Simulation summary

haydeeite (Cu3Mg(OH)6Cl2)
functional: rVV10
unit cell volume (18 atoms): 198.7 Å³

Sr6MgHf(BO3)6 (space group R-3, #148)
functional: HSE06 hybrid DFT
unit cell volume (hexagonal axes): 1169 Å³
number of atoms in the cell: 96
volume per atom: 12.18 Å³